Calculated properties

- glassy germanium-antimony-selenium (16 at.% Ge, 16 at.% Sb and 68 at.% Se): r2SCAN+rVV10 (remark: a learned potential made the glass) mean Born charge (Ge) 2.47 e, mean Born charge (Sb) 2.73 e, mean Born charge (Se) -1.22 e
- glassy arsenic-selenium-sulfur (28 at.% As, 21 at.% Se and 51 at.% S): r2SCAN+rVV10 (remark: a learned potential made the glass) mean Born charge (As) 1.81 e, mean Born charge (S) -0.76 e, mean Born charge (Se) -0.45 e
- glassy Ta-Zr-O (cation ratio Ta:Zr = 58:42): r2SCAN+rVV10 (remark: a learned potential made the glass) mean Born charge (O) -2.54 e, mean Born charge (Ta) 6.07 e, mean Born charge (Zr) 5.42 e
- glassy Si35Zr3.5O30.8N30.8: r2SCAN+rVV10 (remark: a learned potential made the glass) mean Born charge (N) -2.28 e, mean Born charge (O) -1.92 e, mean Born charge (Si) 3.26 e, mean Born charge (Zr) 4.39 e
- glassy germanium-antimony-selenium (34 at.% Ge, 34 at.% Sb and 32 at.% Se): r2SCAN+rVV10 (remark: a learned potential made the glass) mean Born charge (Ge) 1.52 e, mean Born charge (Sb) 0.74 e, mean Born charge (Se) -2.47 e
- amorphous Si54Al26Y14B6 oxynitride with 45% N: r2SCAN+rVV10 (remark: a learned potential made the glass) mean Born charge (Al) 2.77 e, mean Born charge (B) 2.09 e, mean Born charge (N) -2.31 e, mean Born charge (O) -1.97 e, mean Born charge (Si) 3.16 e, mean Born charge (Y) 3.67 e
- amorphous Si59Ca18P17Al6 oxide: r2SCAN+rVV10 (remark: a learned potential made the glass) mean Born charge (Al) 2.75 e, mean Born charge (Ca) 2.38 e, mean Born charge (O) -1.64 e, mean Born charge (P) 3.39 e, mean Born charge (Si) 3.22 e
- amorphous Si71P18Ca11 oxide: r2SCAN+rVV10 (remark: a learned potential made the glass) mean Born charge (Ca) 2.36 e, mean Born charge (O) -1.60 e, mean Born charge (P) 3.39 e, mean Born charge (Si) 3.26 e
- glassy Si20.7Al13.8La6.1O36.3N23.2: r2SCAN+rVV10 (remark: a learned potential made the glass) mean Born charge (Al) 2.76 e, mean Born charge (La) 3.99 e, mean Born charge (N) -2.33 e, mean Born charge (O) -2.02 e, mean Born charge (Si) 3.14 e
- glassy germanium-tellurium-selenium (21 at.% Ge, 11 at.% Te and 68 at.% Se): r2SCAN+rVV10 (remark: a learned potential made the glass) mean Born charge (Ge) 2.47 e, mean Born charge (Se) -0.84 e, mean Born charge (Te) 0.55 e
- glassy Hf-Y-O (cation ratio Hf:Y = 60:40): r2SCAN+rVV10 (remark: a learned potential made the glass) mean Born charge (Hf) 4.82 e, mean Born charge (O) -2.47 e, mean Born charge (Y) 3.87 e
- glassy Ta-Bi-La-Zr-O (cation ratio Ta:Bi:La:Zr = 66:14:12:8): r2SCAN+rVV10 (remark: a learned potential made the glass) mean Born charge (Bi) 4.50 e, mean Born charge (La) 4.49 e, mean Born charge (O) -2.50 e, mean Born charge (Ta) 5.92 e, mean Born charge (Zr) 5.32 e
- amorphous Hf89Al11 oxynitride with 7% N: r2SCAN+rVV10 (remark: a learned potential made the glass) mean Born charge (Al) 3.00 e, mean Born charge (Hf) 4.98 e, mean Born charge (N) -3.03 e, mean Born charge (O) -2.49 e
- glassy Si-Al-Sr-O (cation ratio Si:Al:Sr = 70:15:15): r2SCAN+rVV10 (remark: a learned potential made the glass) mean Born charge (Al) 2.64 e, mean Born charge (O) -1.67 e, mean Born charge (Si) 3.16 e, mean Born charge (Sr) 2.39 e
- glassy Si-Al-O (cation ratio Si:Al = 63:37): r2SCAN+rVV10 (remark: a learned potential made the glass) mean Born charge (Al) 2.65 e, mean Born charge (O) -1.64 e, mean Born charge (Si) 3.16 e
- glassy Y-Zr-Hf-O (cation ratio Y:Zr:Hf = 43:43:14): r2SCAN+rVV10 (remark: a learned potential made the glass) mean Born charge (Hf) 4.84 e, mean Born charge (O) -2.52 e, mean Born charge (Y) 3.90 e, mean Born charge (Zr) 4.97 e